Computed values

We ran GGA-PBEsol on KBiSe2 [R3m] (at 4.5 GPa) and found that its min. optical phonon freq. at Γ (imag. as negative) is 83.23 cm⁻¹, its mean electronic dielectric constant ε_∞ is 9.437 and its long-wavelength refractive index n_∞ averaged over polarisation directions is 3.072.
When InAl5P3Sb3 [P3m1] is calculated with GGA-PBEsol, the min. optical phonon freq. at Γ (imag. as negative) is 28.18 cm⁻¹, the average κ_L at 300 K is 10.29 W m-1 K-1, the κ_L perpendicular to c at 300 K is 13.65 W m-1 K-1 and the direction-averaged lattice contribution to the thermal conductivity at 300 K with every element isotopically pure is 10.37 W m-1 K-1.
We ran EAM (force field) on ordered Mo₀.₅W₁.₅Ta [P3̄m1] and found that its min. optical phonon freq. at Γ (imag. as negative) is 114.6 cm⁻¹.
When TaPd₂ [Immm] (uniaxial strain ε = -0.75% along [001]) is calculated with HISS (remark: doubtful: it relaxed to a cell whose proportions differ from the given one's by over 8%), the min. optical phonon freq. at Γ (imag. as negative) is 125.7 cm⁻¹.